| Formula | Symmetry | Method | Total spin moment [μB/formula unit] |
|---|---|---|---|
| Cr2RuS5 | C2/c | r²SCAN+rVV10 | 0.00 |